Q: What does r2SCAN meta-GGA give for CrFeRu2 (Amm2, #38)?
A: The unit cell volume is 103.5 Å³ and the number of formula units Z is 2.

Q: What does DFT (PBEsol) give for Pb2TeS (R-3m, #166)?
A: The unit cell volume (hexagonal axes, 12 atoms) is 349.9 Å³.

Task: estimate the AM05 result for Sc2SiTe (R-3m, #166).
Answer: unit cell volume (hexagonal axes) 267.7 Å³ and number of formula units Z 3

Task: estimate the r2SCAN meta-GGA result for SrRuRhSi2 (I-4m2, #119).
Answer: unit cell volume 181.3 Å³, number of formula units Z 2 and volume per atom 18.13 Å³

Task: estimate the DFT (PBE) result for W3Ta5 (P2/m, #10).
Answer: unit cell volume (8 atoms) 138.9 Å³ and volume per atom 17.36 Å³

Q: What does r2SCAN meta-GGA give for Ti6IrPt6Ge2As5 (P1, #1)?
A: The unit cell volume (Z = 1) is 364.6 Å³.

Q: What does DFT (PBEsol) give for Zr4Ag (I4/mmm, #139)?
A: The unit cell volume (10 atoms) is 210.7 Å³.

Task: estimate the HSE03 result for YGa (Cmcm).
Answer: unit cell volume 193.1 Å³ and number of atoms in the cell 8

Task: estimate the r2SCAN meta-GGA result for Ti2Nb2CuZn (P4mm, #99).
Answer: unit cell volume (6 atoms) 95.34 Å³ and volume per atom 15.89 Å³

Task: estimate the r2SCAN meta-GGA result for LiTlGeF6 (P312, #149).
Answer: unit cell volume 138.4 Å³ and number of atoms in the cell 9

Task: estimate the r2SCAN meta-GGA result for Bi8CoSi7O28 (P1, #1).
Answer: unit cell volume 616.4 Å³ and number of formula units Z 1

Q: What does r2SCAN+D3(BJ) give for YOH (R-3m, #166)?
A: The unit cell volume (hexagonal axes, 18 atoms) is 225.1 Å³.

Q: What does r2SCAN+rVV10 give for rock-salt TiC?
A: The unit cell volume (Z = 4) is 80.66 Å³.

Q: What does rev-vdW-DF2 give for GeSb2Te4 (I-4m2, #119)?
A: The unit cell volume is 445.5 Å³ and the number of formula units Z is 2.

Task: estimate the optB88-vdW result for Ba2SiO4 (Fddd, #70).
Answer: unit cell volume (Z = 8) 979.5 Å³

Q: What does r2SCAN+SOC give for MgAu2Al (P4/mmm)?
A: The unit cell volume (Z = 1) is 66.61 Å³.

Q: What does DFT (PBEsol) give for Cu?
A: The unit cell volume is 45.80 Å³, the number of atoms in the cell is 4 and the volume per atom is 11.45 Å³.

Task: estimate the PBE0 result for InSiCN (P3m1, #156).
Answer: unit cell volume (4 atoms) 50.01 Å³

Task: estimate the r2SCAN+rVV10 result for rock-salt SnAs (Fm-3m).
Answer: unit cell volume 187.6 Å³ and number of atoms in the cell 8

Q: What does r2SCAN+rVV10 give for Na2CaC (Fm-3m, #225)?
A: The unit cell volume is 270.2 Å³ and the number of formula units Z is 4.

Q: What does PET-OMat-S (machine-learned potential) give for TiTa2NbC4 (I-4m2)?
A: The unit cell volume is 176.9 Å³ and the number of atoms in the cell is 16.

Q: What does r2SCAN meta-GGA give for MnIrCuZn (F-43m, #216) (remark: not the ground state)?
A: The unit cell volume (16 atoms) is 215.9 Å³ and the volume per atom is 13.49 Å³.

Q: What does vdW-DF3-opt2 give for GaGeSe (R-3m, #166)?
A: The unit cell volume (hexagonal axes) is 441.5 Å³ and the number of formula units Z is 6.

Q: What does PBE+U give for Na2Li2VO4 (Cmcm)?
A: The unit cell volume is 459.4 Å³ and the number of atoms in the cell is 36.

Q: What does r2SCAN meta-GGA give for Li2PrBO4 (I-42m)?
A: The unit cell volume is 155.0 Å³, the number of formula units Z is 2 and the volume per atom is 9.690 Å³.

Q: What does SevenNet-l3i5 (machine-learned potential) give for CsO4I (F-43m, #216)?
A: The unit cell volume is 695.9 Å³ and the number of formula units Z is 4.

Task: estimate the r2SCAN meta-GGA result for CsAlTiO4 (Pna21, #33).
Answer: unit cell volume 513.2 Å³, number of formula units Z 4 and volume per atom 18.33 Å³

Q: What does DFT-LDA give for Hf2ZrS4Se2 (Cm, #8)?
A: The unit cell volume (18 atoms) is 392.1 Å³.

Task: estimate the r2SCAN meta-GGA result for LuTe3 (Cmcm).
Answer: unit cell volume 480.0 Å³, number of atoms in the cell 16 and volume per atom 30.00 Å³

Q: What does DFT (PBEsol) give for MoAl (Cm, #8)?
A: The unit cell volume (Z = 6) is 180.5 Å³.

Q: What does r2SCAN meta-GGA give for TiTaAlC (P63mc, #186)?
A: The unit cell volume (Z = 2) is 112.1 Å³.

Task: estimate the r2SCAN meta-GGA result for Co3NiSiP7 (P1).
Answer: unit cell volume 157.4 Å³, number of formula units Z 1 and volume per atom 13.12 Å³